| formula | space group | method | result |
|---|---|---|---|
| cubic NbAmRa2O6 | Fm-3m | r2SCAN meta-GGA | average Ra Bader charge 1.62 e; average Am Bader charge 2.04 e; average Nb Bader charge 2.84 e; average O Bader charge -1.35 e |
| Tl4Mg3SnF12 | Im-3m | r2SCAN meta-GGA | average Tl Bader charge 0.87 e; average Mg Bader charge 1.80 e; average Sn Bader charge 1.69 e; average F Bader charge -0.88 e |
| triclinic V14Fe5O32 | P1 | r2SCAN+U | average Fe Bader charge 1.75 e; average V Bader charge 2.10 e; average O Bader charge -1.19 e |
| tetragonal SnAl2Te | I-42d | r2SCAN+rVV10 | average Al Bader charge 1.62 e; average Sn Bader charge -1.79 e; average Te Bader charge -1.44 e |
| rhombohedral CsAtO3 | R3m | r2SCAN meta-GGA | average Cs Bader charge 0.86 e; average At Bader charge 2.66 e; average O Bader charge -1.17 e |
| orthorhombic RuCoMn2 | Imm2 | r2SCAN meta-GGA | average Mn Bader charge 0.50 e; average Co Bader charge -0.19 e; average Ru Bader charge -0.81 e |
| monoclinic SnLaTe3 | C2/m | r2SCAN+rVV10 | average La Bader charge 1.71 e; average Sn Bader charge 0.68 e; average Te Bader charge -0.80 e |
| monoclinic C3H2Cl3N3 | P2_1/c | r2SCAN+rVV10 | average C Bader charge 1.18 e; average H Bader charge 0.51 e; average N Bader charge -1.38 e; average Cl Bader charge -0.14 e |
| tetragonal Ga3Zn4PtCa2 | P-4m2 | r2SCAN meta-GGA | average Ca Bader charge 1.42 e; average Pt Bader charge -1.17 e; average Zn Bader charge -0.14 e; average Ga Bader charge -0.37 e |
| tetragonal Zn3NiLa2Ge4 | P-4m2 | r2SCAN meta-GGA | average La Bader charge 1.51 e; average Ni Bader charge -0.36 e; average Zn Bader charge 0.01 e; average Ge Bader charge -0.67 e |
| orthorhombic MgCs2SiS4 | Fddd | r2SCAN+rVV10 | average Cs Bader charge 0.84 e; average Mg Bader charge 1.66 e; average Si Bader charge 2.67 e; average S Bader charge -1.50 e |
| tetragonal NiTiSrP2 | I-4m2 | r2SCAN meta-GGA | average Sr Bader charge 1.46 e; average Ti Bader charge 1.48 e; average Ni Bader charge -0.11 e; average P Bader charge -1.42 e |